Calculated properties

Fe₂Co₅ (space group #166) / r2SCAN / energy above hull 37 meV/atom / cohesive energy 4.80 eV/atom / states at Fermi level 0.79 per eV per atom / unenhanced Sommerfeld coefficient 12.95 mJ/(mol K²) / density 8.61 g/cm³
ScTiC₂ (space group #194) / r2SCAN / energy above hull 55 meV/atom / cohesive energy 6.72 eV/atom / states at Fermi level 0.32 per eV per atom / unenhanced Sommerfeld coefficient 3.04 mJ/(mol K²) / density 4.27 g/cm³
Mg₁₁Pd₄Au₉ (space group #65) / r2SCAN / energy above hull 43 meV/atom / cohesive energy 3.34 eV/atom / states at Fermi level 0.30 per eV per atom / unenhanced Sommerfeld coefficient 17.0 mJ/(mol K²) / density 9.96 g/cm³ / formation energy with spin-orbit coupling -0.591 eV/atom
Ce3PrPm2N6 (space group C2/m) / r2SCAN / energy above hull 0.0 meV/atom / states at Fermi level 0.52 per eV per atom / unenhanced Sommerfeld coefficient 14.6 mJ/(mol K²) / density 7.82 g/cm³ / net moment without the 4f moments of Pr and Pm 0.00 μB per formula unit
LaMgNi2Zn2 (space group P-3m1) / r2SCAN / energy above hull 48 meV/atom / cohesive energy 3.26 eV/atom / states at Fermi level 0.41 per eV per atom / unenhanced Sommerfeld coefficient 5.82 mJ/(mol K²) / density 6.46 g/cm³
Ti4ZnSbN2 (space group P-6m2) / r2SCAN / energy above hull 135 meV/atom / cohesive energy 5.14 eV/atom / states at Fermi level 0.67 per eV per atom / unenhanced Sommerfeld coefficient 12.72 mJ/(mol K²) / density 6.13 g/cm³ / formation energy with spin-orbit coupling -1.097 eV/atom
Y₄Ir (space group #87) / r2SCAN / energy above hull 78 meV/atom / cohesive energy 5.12 eV/atom / states at Fermi level 0.82 per eV per atom / unenhanced Sommerfeld coefficient 9.70 mJ/(mol K²) / density 6.44 g/cm³ / formation energy with spin-orbit coupling -0.393 eV/atom
Sr₂Zn₄AlSn₃ (space group #115) / r2SCAN / energy above hull 11 meV/atom / cohesive energy 2.67 eV/atom / states at Fermi level 0.22 per eV per atom / unenhanced Sommerfeld coefficient 5.2 mJ/(mol K²) / density 5.87 g/cm³ / formation energy with spin-orbit coupling -0.388 eV/atom
Fe3Si (space group I4/mmm) / r2SCAN / energy above hull 20 meV/atom / cohesive energy 4.86 eV/atom / states at Fermi level 0.41 per eV per atom / unenhanced Sommerfeld coefficient 3.84 mJ/(mol K²) / density 7.03 g/cm³ [experimental value: Fe3Si (D0_3, Fm-3m): density = 7.25 g/cm³ (from lattice parameters)]
Sc₃GaN (space group #63) / r2SCAN / energy above hull 87 meV/atom / cohesive energy 5.14 eV/atom / states at Fermi level 0.42 per eV per atom / unenhanced Sommerfeld coefficient 5.00 mJ/(mol K²) / density 4.29 g/cm³
ScCo₂Al (space group #123) / r2SCAN / energy above hull 56 meV/atom / cohesive energy 4.63 eV/atom / states at Fermi level 0.43 per eV per atom / unenhanced Sommerfeld coefficient 4.04 mJ/(mol K²) / density 5.93 g/cm³
copper ditelluride (CuTe₂) (space group #205) / r2SCAN / energy above hull 56 meV/atom / cohesive energy 2.82 eV/atom / states at Fermi level 0.60 per eV per atom / unenhanced Sommerfeld coefficient 4.26 mJ/(mol K²) / density 7.24 g/cm³ / formation energy with spin-orbit coupling -0.003 eV/atom
MnAu5Zn6 (space group Immm) / r2SCAN / energy above hull 27 meV/atom / cohesive energy 2.64 eV/atom / states at Fermi level 0.28 per eV per atom / unenhanced Sommerfeld coefficient 7.9 mJ/(mol K²) / density 12.78 g/cm³ / formation energy with spin-orbit coupling -0.217 eV/atom
Sr₂Ca₂In₂N (space group #141) / r2SCAN / energy above hull 10 meV/atom / cohesive energy 3.19 eV/atom / states at Fermi level 0.31 per eV per atom / unenhanced Sommerfeld coefficient 5.18 mJ/(mol K²) / density 4.30 g/cm³
NiAuS₂ (space group #166) / r2SCAN / energy above hull 0.0 meV/atom / cohesive energy 3.83 eV/atom / states at Fermi level 0.38 per eV per atom / unenhanced Sommerfeld coefficient 3.64 mJ/(mol K²) / density 7.54 g/cm³ / formation energy with spin-orbit coupling -0.331 eV/atom
Sr₂ZrIrO₆ (space group #14) / r2SCAN / energy above hull 0.0 meV/atom / cohesive energy 6.07 eV/atom / states at Fermi level 0.36 per eV per atom / unenhanced Sommerfeld coefficient 8.5 mJ/(mol K²) / density 7.06 g/cm³ / formation energy with spin-orbit coupling -2.741 eV/atom
Ca₃YPt₄ (space group #139) / r2SCAN / energy above hull 30 meV/atom / cohesive energy 5.18 eV/atom / states at Fermi level 0.31 per eV per atom / unenhanced Sommerfeld coefficient 5.76 mJ/(mol K²) / density 9.83 g/cm³ / formation energy with spin-orbit coupling -0.981 eV/atom
Mg2VRh5B2 (space group P4/mbm) / r2SCAN / energy above hull 4 meV/atom / cohesive energy 5.35 eV/atom / states at Fermi level 0.27 per eV per atom / unenhanced Sommerfeld coefficient 6.5 mJ/(mol K²) / density 8.31 g/cm³
BaNi₃Ge₂ (space group #12) / r2SCAN / energy above hull 61 meV/atom / cohesive energy 4.33 eV/atom / states at Fermi level 0.61 per eV per atom / unenhanced Sommerfeld coefficient 8.64 mJ/(mol K²) / density 6.98 g/cm³
Nb₄In₂CN (space group #164) / r2SCAN / energy above hull 61 meV/atom / cohesive energy 5.96 eV/atom / states at Fermi level 0.51 per eV per atom / unenhanced Sommerfeld coefficient 9.68 mJ/(mol K²) / density 8.30 g/cm³
TlBa₅I₅ (space group #12) / r2SCAN+rVV10 / energy above hull 23 meV/atom / cohesive energy 3.43 eV/atom / states at Fermi level 0.21 per eV per atom / unenhanced Sommerfeld coefficient 5.4 mJ/(mol K²) / density 4.83 g/cm³ / formation energy with spin-orbit coupling -1.549 eV/atom
La₄RuCu (space group #15) / r2SCAN / energy above hull 72 meV/atom / cohesive energy 4.49 eV/atom / states at Fermi level 1.08 per eV per atom / unenhanced Sommerfeld coefficient 15.30 mJ/(mol K²) / density 7.03 g/cm³
Rb₂HgU₃S₈ (space group #8) / r2SCAN+rVV10 / energy above hull 113 meV/atom / cohesive energy 4.66 eV/atom / states at Fermi level 0.14 per eV per atom / unenhanced Sommerfeld coefficient 4.6 mJ/(mol K²) / density 5.08 g/cm³ / formation energy with spin-orbit coupling -1.453 eV/atom
BaIr (space group #166) / r2SCAN+rVV10 / energy above hull 37 meV/atom / cohesive energy 5.16 eV/atom / states at Fermi level 0.67 per eV per atom / unenhanced Sommerfeld coefficient 3.14 mJ/(mol K²) / density 7.70 g/cm³ / formation energy with spin-orbit coupling -0.257 eV/atom
Hf₃TaV₈ (space group #156) / r2SCAN / energy above hull 32 meV/atom / cohesive energy 5.37 eV/atom / states at Fermi level 1.25 per eV per atom / unenhanced Sommerfeld coefficient 35.5 mJ/(mol K²) / density 9.73 g/cm³ / formation energy with spin-orbit coupling -0.008 eV/atom
Sr3CuFe2O9 (space group P-3m1) / r2SCAN+U / energy above hull 57 meV/atom / states at Fermi level 0.34 per eV per atom / unenhanced Sommerfeld coefficient 12.2 mJ/(mol K²) / density 5.64 g/cm³
Sr₂NiB₁₀ (space group #55) / r2SCAN / energy above hull 60 meV/atom / cohesive energy 5.84 eV/atom / states at Fermi level 0.06 per eV per atom / unenhanced Sommerfeld coefficient 1.9 mJ/(mol K²) / density 4.16 g/cm³
Hf2Ti4In2C (space group Immm) / r2SCAN / energy above hull 62 meV/atom / cohesive energy 5.27 eV/atom / states at Fermi level 0.60 per eV per atom / unenhanced Sommerfeld coefficient 12.78 mJ/(mol K²) / density 8.25 g/cm³ / formation energy with spin-orbit coupling -0.393 eV/atom
V2Ni9As (space group P4/mmm) / r2SCAN / energy above hull 52 meV/atom / cohesive energy 4.67 eV/atom / states at Fermi level 0.80 per eV per atom / unenhanced Sommerfeld coefficient 22.6 mJ/(mol K²) / density 8.84 g/cm³
Ti₄Nb₃ (space group #139) / r2SCAN / energy above hull 48 meV/atom / cohesive energy 5.39 eV/atom / states at Fermi level 1.21 per eV per atom / unenhanced Sommerfeld coefficient 19.95 mJ/(mol K²) / density 6.31 g/cm³
FeRh₆Ir₅ (space group #71) / r2SCAN / energy above hull 20 meV/atom / cohesive energy 6.12 eV/atom / states at Fermi level 0.99 per eV per atom / unenhanced Sommerfeld coefficient 28.1 mJ/(mol K²) / density 16.37 g/cm³ / formation energy with spin-orbit coupling -0.054 eV/atom
BaAcMnS₄ (space group #63) / r2SCAN / energy above hull 22 meV/atom / cohesive energy 4.89 eV/atom / states at Fermi level 0.13 per eV per atom / unenhanced Sommerfeld coefficient 2.24 mJ/(mol K²) / density 5.31 g/cm³ / formation energy with spin-orbit coupling -1.942 eV/atom